crystal; symmetry; functional; result
Zr6Pt2C; P21/c; r2SCAN; "ωp 1.22 eV; √⟨v_F²⟩ 1.37 ×10⁵ m/s; ρλ 49.2 ×10⁻¹⁶ Ω m²; lowest plasma frequency ωp 1.07 eV; maximum plasma frequency 1.36 eV; ρ × λ (best axis) 44.0 ×10⁻¹⁶ Ω m²"
monoclinic Ni2Ag2SbO6; No. 12; r2SCAN+U; "ωp 0.69 eV; √⟨v_F²⟩ 0.95 ×10⁵ m/s; ρλ 114 ×10⁻¹⁶ Ω m²; lowest plasma frequency ωp 0.51 eV; maximum plasma frequency 0.82 eV; ρ × λ (best axis) 94.3 ×10⁻¹⁶ Ω m²"
tetragonal SnAg2BaAs; No. 107; r2SCAN+rVV10; "ωp 3.99 eV; √⟨v_F²⟩ 7.67 ×10⁵ m/s; ρλ 24.3 ×10⁻¹⁶ Ω m²; lowest plasma frequency ωp 3.46 eV; maximum plasma frequency 4.24 eV; ρ × λ (best axis) 22.5 ×10⁻¹⁶ Ω m²"
orthorhombic Fe3VTa4; No. 47; r2SCAN; "ωp 3.26 eV; √⟨v_F²⟩ 2.64 ×10⁵ m/s; ρλ 13.6 ×10⁻¹⁶ Ω m²; lowest plasma frequency ωp 3.00 eV; maximum plasma frequency 3.39 eV; ρ × λ (best axis) 12.0 ×10⁻¹⁶ Ω m²"
hexagonal PuBaN2; No. 194; r2SCAN; "ωp 0.31 eV; √⟨v_F²⟩ 1.85 ×10⁵ m/s; lowest plasma frequency ωp 0.19 eV; maximum plasma frequency 0.46 eV; ρ × λ (best axis) 505 ×10⁻¹⁶ Ω m²; transport spin polarisation 100 %"
monoclinic CuMg11Sr; No. 12; r2SCAN; "ωp 4.79 eV; √⟨v_F²⟩ 6.59 ×10⁵ m/s; ρλ 15.4 ×10⁻¹⁶ Ω m²; lowest plasma frequency ωp 4.52 eV; maximum plasma frequency 5.24 eV; ρ × λ (best axis) 13.7 ×10⁻¹⁶ Ω m²"
monoclinic AgLa6Te5; No. 12; r2SCAN+rVV10; "ωp 2.02 eV; √⟨v_F²⟩ 2.95 ×10⁵ m/s; ρλ 38.6 ×10⁻¹⁶ Ω m²; lowest plasma frequency ωp 1.88 eV; maximum plasma frequency 2.14 eV; ρ × λ (best axis) 34.1 ×10⁻¹⁶ Ω m²"
rhombohedral Bi6AsO12; No. 148; r2SCAN; "ωp 1.50 eV; √⟨v_F²⟩ 1.59 ×10⁵ m/s; ρλ 37.2 ×10⁻¹⁶ Ω m²; lowest plasma frequency ωp 1.48 eV; maximum plasma frequency 1.55 eV; ρ × λ (best axis) 31.1 ×10⁻¹⁶ Ω m²"
monoclinic Ga7Ba; No. 12; r2SCAN; "ωp 4.63 eV; √⟨v_F²⟩ 8.34 ×10⁵ m/s; ρλ 20.8 ×10⁻¹⁶ Ω m²; lowest plasma frequency ωp 3.59 eV; maximum plasma frequency 6.19 eV; ρ × λ (best axis) 13.0 ×10⁻¹⁶ Ω m²"
orthorhombic Au2Sc7Te2; No. 44; r2SCAN; "ωp 2.32 eV; √⟨v_F²⟩ 2.55 ×10⁵ m/s; ρλ 24.3 ×10⁻¹⁶ Ω m²; lowest plasma frequency ωp 0.67 eV; maximum plasma frequency 3.90 eV; ρ × λ (best axis) 8.75 ×10⁻¹⁶ Ω m²"
Y2Pd2Ag; P4/mbm; r2SCAN; "ωp 3.81 eV; √⟨v_F²⟩ 4.51 ×10⁵ m/s; ρλ 17.5 ×10⁻¹⁶ Ω m²; lowest plasma frequency ωp 3.79 eV; maximum plasma frequency 3.84 eV; ρ × λ (best axis) 16.1 ×10⁻¹⁶ Ω m²"
VFe2Co; F-43m; r2SCAN; "ωp 4.08 eV; √⟨v_F²⟩ 3.68 ×10⁵ m/s; ρλ 11.5 ×10⁻¹⁶ Ω m²; transport spin polarisation 56 %"